First-principles data

| Crystal | Symmetry | Method | Result |
|---|---|---|---|
| S8O | Pca21 | r²SCAN+rVV10 | average partial charge on sulfur by Bader partitioning 0.16 e; average partial charge on oxygen by Bader partitioning -1.24 e |
| ScPdCuAu | F-43m | r²SCAN | average partial charge on scandium by Bader partitioning 1.68 e; average partial charge on palladium by Bader partitioning -0.74 e; average partial charge on copper by Bader partitioning 0.08 e; average partial charge on gold by Bader partitioning -1.03 e |